Computed values

PuHgCsS3 (space group Cmcm)
functional: r2SCAN+rVV10
magnitude of the spin contribution to the plutonium magnetic moment in the presence of SOC: 4.60 Bohr magnetons
total spin moment M_spin with spin–orbit coupling (SOC): 4.86 μB per formula unit

Ga4Fe2Hf3 (space group C2/m)
functional: DFT (r2SCAN)
magnitude of the spin contribution to the iron magnetic moment in the presence of SOC: 2.50 Bohr magnetons

RaCuCmO2(BO3) (space group P4bm)
functional: DFT (r2SCAN)
magnitude of the spin contribution to the copper magnetic moment in the presence of SOC: 0.50 Bohr magnetons
magnitude of the Cm spin magnetic moment with spin-orbit coupling: 6.34 Bohr magnetons

OsCrPbO6 (space group P312)
functional: DFT (r2SCAN)
magnitude of the spin contribution to the chromium magnetic moment in the presence of SOC: 2.08 Bohr magnetons
magnitude of the spin contribution to the osmium magnetic moment in the presence of SOC: 0.71 Bohr magnetons

Cu5Gd3Tl2S8 (space group Cm)
functional: DFT (r2SCAN)
magnitude of the spin contribution to the gadolinium magnetic moment in the presence of SOC: 6.92 Bohr magnetons

Pt3Pd3Rh2 (space group Immm)
functional: DFT (r2SCAN)
magnitude of the spin contribution to the rhodium magnetic moment in the presence of SOC: 1.13 Bohr magnetons
total spin moment M_spin with spin–orbit coupling (SOC): 4.34 μB per formula unit

U3Fr2S6 (space group C2/m)
functional: r2SCAN+rVV10
magnitude of the spin contribution to the uranium magnetic moment in the presence of SOC: 2.22 Bohr magnetons
total spin moment M_spin with spin–orbit coupling (SOC): 7.65 μB per formula unit

Sn2MnZr3Hf3 (space group P-62m)
functional: DFT (r2SCAN)
magnitude of the spin contribution to the manganese magnetic moment in the presence of SOC: 2.58 Bohr magnetons

K3Ce2USe6 (space group C2/m)
functional: r2SCAN+rVV10
magnitude of the spin contribution to the cerium magnetic moment in the presence of SOC: 1.04 Bohr magnetons
magnitude of the spin contribution to the uranium magnetic moment in the presence of SOC: 2.50 Bohr magnetons
total spin moment M_spin with spin–orbit coupling (SOC): 4.87 μB per formula unit

HgNpP2O8 (space group C2/m)
functional: r2SCAN+U
magnitude of the spin contribution to the neptunium magnetic moment in the presence of SOC: 2.48 Bohr magnetons
total spin moment M_spin with spin–orbit coupling (SOC): 2.87 μB per formula unit

PbTiO3-type VZnBi2O6
functional: r2SCAN+U
magnitude of the spin contribution to the vanadium magnetic moment in the presence of SOC: 0.70 Bohr magnetons

CuGdPbS3 (space group Cmcm)
functional: DFT (r2SCAN)
magnitude of the spin contribution to the gadolinium magnetic moment in the presence of SOC: 6.93 Bohr magnetons

U3Ta2NbC6 (space group C2/m)
functional: DFT (r2SCAN)
magnitude of the spin contribution to the uranium magnetic moment in the presence of SOC: 0.99 Bohr magnetons

HfNpCe2N6 (space group P21/c)
functional: DFT (r2SCAN)
magnitude of the spin contribution to the neptunium magnetic moment in the presence of SOC: 0.96 Bohr magnetons

OsCa3N3 (space group P63/m)
functional: DFT (r2SCAN)
magnitude of the spin contribution to the osmium magnetic moment in the presence of SOC: 0.51 Bohr magnetons

Pt4RuNi5 (space group P4/mmm)
functional: DFT (r2SCAN)
magnitude of the spin contribution to the ruthenium magnetic moment in the presence of SOC: 0.18 Bohr magnetons
total spin moment M_spin with spin–orbit coupling (SOC): 3.38 μB per formula unit

ZnRuFeW (space group F-43m)
functional: DFT (r2SCAN)
magnitude of the spin contribution to the iron magnetic moment in the presence of SOC: 2.31 Bohr magnetons
magnitude of the spin contribution to the ruthenium magnetic moment in the presence of SOC: 0.39 Bohr magnetons

YbKS2 (space group R-3m)
functional: DFT (r2SCAN)
magnitude of the spin contribution to the ytterbium magnetic moment in the presence of SOC: 0.69 Bohr magnetons

NpAc3K4S8 (space group R-3m)
functional: r2SCAN+rVV10
magnitude of the spin contribution to the neptunium magnetic moment in the presence of SOC: 3.57 Bohr magnetons
total spin moment M_spin with spin–orbit coupling (SOC): 3.87 μB per formula unit

CrPTe (space group P213)
functional: DFT (r2SCAN)
magnitude of the spin contribution to the chromium magnetic moment in the presence of SOC: 2.89 Bohr magnetons
total spin moment M_spin with spin–orbit coupling (SOC): 3.00 μB per formula unit

In5RhU (space group P4/mmm)
functional: DFT (r2SCAN)
magnitude of the spin contribution to the uranium magnetic moment in the presence of SOC: 2.45 Bohr magnetons

CeCmPo6 (space group Amm2)
functional: r2SCAN+rVV10
magnitude of the spin contribution to the cerium magnetic moment in the presence of SOC: 1.00 Bohr magnetons
magnitude of the Cm spin magnetic moment with spin-orbit coupling: 6.77 Bohr magnetons

Hf2Ti3Sn (space group Fmmm)
functional: DFT (r2SCAN)
magnitude of the spin contribution to the titanium magnetic moment in the presence of SOC: 0.44 Bohr magnetons

UBiLiS4 (space group Imma)
functional: r2SCAN+rVV10
magnitude of the spin contribution to the uranium magnetic moment in the presence of SOC: 1.80 Bohr magnetons

PuCdO4 (space group Cmmm)
functional: r2SCAN+U
magnitude of the spin contribution to the plutonium magnetic moment in the presence of SOC: 1.79 Bohr magnetons